Computed values

| Compound | Symmetry | Method | Unit cell volume (hexagonal axes, Z = 6) [Å³] | Volume per atom [Å³] |
|---|---|---|---|---|
| CoNiSe3 | R-3 | GGA-PBEsol | 489.8 | 16.33 |